Simulation summary

According to DFT-r2SCAN, FeAuO [Cm, monoclinic] has a total spin magnetization with SOC of 1.95 μB per formula unit. According to DFT-r2SCAN, LaIr$_2$P [P6$_2$22, hexagonal] has a Fermi-level density of states g(E$_F$) in the presence of SOC of 0.29 per eV per atom and a cohesive energy with SOC of 6.08 eV per atom. According to r2SCAN with HSE06 band edges, a N interstitial (N$_\text{i}$) in Be$_2$PN$_3$ [Cmc2$_1$, orthorhombic] (in the growth that favours it most) has a ΔH$_f$ (E$_F$ = E$_{VBM}$ + E$_g$/2) of 6.60 eV. According to DFT-r2SCAN, La$_4$Ir$_3$Ga [Pmm2, orthorhombic] has an imaginary dielectric function ε$_2$ (interband only) at 0.5 eV of 58, an imaginary dielectric function ε$_2$ (interband only) at 0.75 eV of 49, an imaginary dielectric function ε$_2$ (interband only) at 1 eV of 38, an imaginary dielectric function ε$_2$ (interband only) at 1.25 eV of 26, an imaginary dielectric function ε$_2$ (interband only) at 1.5 eV of 27 and an imaginary dielectric function ε$_2$ (interband only) at 2 eV of 24. According to DFT-r2SCAN, CsYMo2O8 [P2/c] has a single-crystal elastic constant C46 of 3.9 GPa. According to r2SCAN + spin-orbit coupling, electrons in GeAs$_4$Te$_7$ [P-3m1, trigonal] (remark: The undoped crystal's own electrons and holes change the coefficient by 10 μV/K or more up to 10¹⁸ per cm³ at 300 K, up to 10¹⁹ at 600 K and up to 10²⁰ at 900 K, and the second set's often at heavier doping and lower temperature too. Those values, of which some even have their sign reversed, hang on the gap, and on giving electrons and holes the same relaxation time. r2SCAN usually makes a gap too narrow) has a S at carrier concentration 1e+20 cm⁻³ and T = 900 K of -161 uV/K. At the r2SCAN + spin-orbit coupling level, holes in HfZrON$_2$ [I4mm, tetragonal] shows a largest ratio of power factor to scattering time at 300 K of 46 ×10¹⁰ W/(m K² s), a largest ratio of power factor to scattering time at 600 K of 88 ×10¹⁰ W/(m K² s) and a largest ratio of power factor to scattering time at 900 K of 120 ×10¹⁰ W/(m K² s). According to r2SCAN, against HSE06's band edges, Na in an interstitial position (Na$_\text{i}$) in hexagonal barium titanium oxide [P6$_3$/mmc, hexagonal] has a donor ionisation energy (E$_C$ − E$_D$) of 0.08 eV and a depth ΔE of the deepest defect level from the closer of E$_c$ and E$_v$ of 0.08 eV. According to DFT-HSE06, Ca$_2$BeN$_2$ [I4/mmm, tetragonal] has a calculated E$_g$ (direct) of 2.08 eV and a bandgap calculated with spin–orbit coupling (SOC) of 1.99 eV. As measured, unstrained Bi (A7, R-3m) has a highest zone-centre phonon of 2.9 THz (A1g mode, pump-probe coherent phonon). At the DFT-PBEsol level, rhombohedral bismuth [R-3m, rhombohedral] (-1.6% biaxial strain in the (11-20) plane) (remark: without LO-TO splitting) shows an ω$_{max}$(Γ) of 95 cm⁻¹. At the r2SCAN+rVV10 level, AgInAlOF$_5$ [Imma, orthorhombic] shows a B$_0$ of 64 GPa. At the DFT-PBEsol level, Fe$_4$CoAlSi$_4$ [R3m, rhombohedral] shows a calculated band gap E$_g$ of 0.00 eV. According to DFT-r2SCAN, SrMgPd2Zn2 [P-3m1] has a Pd 4d electron count per atom (filled states) of 9.7, a centroid of the occupied Pd 4d PDOS (E$_F$ = 0) of -3.05 eV, a Zn 3d electron count per atom (filled states) of 10 and a centroid of the occupied Zn 3d PDOS (E$_F$ = 0) of -7.32 eV. According to DFT-r2SCAN, Mn$_3$GeN [I4/mcm, tetragonal] has a shear modulus of 57.8 GPa, a Young's modulus E of 146 GPa, a negative ratio of transverse to axial strain of 0.27, a crystal density of 6.66 g cm⁻³, an incompressibility K of 104 GPa and an elastic anisotropy index Aᵁ of 0.35. At the DFT-r2SCAN level, Ca$_3$MgIn$_4$ [P4/mmm, tetragonal] shows a B$_0$ of 40 GPa. According to DFT-r2SCAN, Sr$_3$HgPtO$_6$ [R-3c, rhombohedral] has an atomic volume of 14.5 Å³/atom. At the r2SCAN+rVV10 with HSE06 band edges level, a rutile IrO$_2$(100) contact to cubic CdSe(110) (remark: this method failed a lab check: a barrier's change between two metals on one substrate) shows an n-type Schottky barrier of 0.180 eV and a p-type Schottky barrier of 1.21 eV. According to DFT-r2SCAN, Sr5Se4Te [I4/m] has an ε$_∞$ (isotropic average) of 4.832, a long-wavelength refractive index n$_∞$ averaged over polarisation directions of 2.198 and a refractive index difference n$_e$ − n$_o$ of 0.000. At the r2SCAN+rVV10 level, fcc Pd(110) grown on hexagonal CaTa$_4$O$_{11}$(11-20) (remark: this method failed a lab check: work of separation) shows a work of separation per unit area of 1.53 J/m². According to r2SCAN+rVV10, C15 HfMo$_2$(110) grown on hexagonal NaO(10-10) has a d$_{min}$ (film–substrate) of 2.00 Å and an interface dipole of 1.58 eV. At the r2SCAN+U+rVV10 level, KCoInCl$_6$ [C2, monoclinic] shows a formation enthalpy of -1.48 eV per atom. At the DFT-r2SCAN level, Zr6Os7Al16 [Fm-3m] shows a color coordinate L* of 78, an a* of -4, a yellowness (b*) of 6 and a C* (CIELAB color) of 7. At the DFT-r2SCAN level, LaPdTl [P-62m, hexagonal] shows a superconducting gap parameter Δ of 0.28 meV, a relative width of the superconducting gap distribution of 19 %, a London magnetic penetration depth of 78 nm, a ξ of 160 nm, a renormalized Sommerfeld coefficient γ$_0$(1 + λ$_{ep}$) of 9.5 mJ/(K² mol of formula units) and an electronic density of states N(E$_F$) for both spin directions of 0.81 per eV per atom. At the DFT-r2SCAN level, W$_2$IrNi [Pmm2, orthorhombic] (+1.5% uniaxial strain along [100]) shows a lowest zone-centre optic mode frequency (negative when imaginary) of 90.88 cm⁻¹. At the DFT-r2SCAN level, Pt substituting for Pd in CaPd3Au2 [P6/mmm] (11.1% Pt) shows an a of 5.395 Å, a c of 4.515 Å, a mean dopant-site bond length (CN = 8) of 2.717 Å and an atomic volume change ΔΩ/Ω$_0$ of 0.126 %. According to HISS+SOC, Cd$_3$Be$_2$S$_4$Te [R3m, rhombohedral] has a calculated lowest direct band-gap energy E$_{dir}$ of 1.962 eV. At the DFT-r2SCAN level, MoZn$_7$ [Fm-3m, cubic] shows a 400–700 nm absorption cross section per volume of a sphere in water in the small-particle limit of 8.3 μm²/μm³ and a 700–1350 nm absorption cross section per volume of a sphere in water in the small-particle limit of 6.4 μm²/μm³. At the r2SCAN+rVV10 level, C$_6$H$_8$N$_2$O$_4$S [P2$_1$/m, monoclinic] shows a principal EFG component V$_{zz}$ at the S site of 18.7 ×10²¹ V/m², an asymmetry parameter η of the S EFG tensor of 0.77, an absolute value of the nuclear quadrupole coupling constant of sulfur of 31.4 MHz and a highest nuclear quadrupole resonance frequency of sulfur of 17.2 MHz. According to DFT-r2SCAN, Ag8In3 [C2/m] has an atomic volume of 18.5 Å³/atom. At the r2SCAN+rVV10 with HSE06 band edges level, a Zn vacancy (VZn) in ZnInAsTe [R3m, rhombohedral] (in the growth that favours it most) shows a formation energy (charge +2, Fermi level at VBM) of 2.36 eV, a formation energy (charge 0, Fermi level at VBM) of 2.31 eV, a formation energy (charge -1, Fermi level at VBM) of 2.34 eV and a formation energy (charge -2, Fermi level at VBM) of 2.48 eV. According to r2SCAN+D3(BJ), ordered InOI$_{0.75}$Br$_{0.25}$ [Cm, monoclinic] (remark: without LO-TO splitting) has an ω$_{max}$(Γ) of 605 cm⁻¹. According to r2SCAN + spin-orbit coupling, ZnSbAsO$_6$ [P-31c, trigonal] has a valence-band spin splitting of 0.00 meV, a valence-band spin-splitting constant of 0.00 eV Å, a conduction-electron spin splitting of 0.00 meV and a spin-splitting strength α in the conduction band of 0.00 eV Å.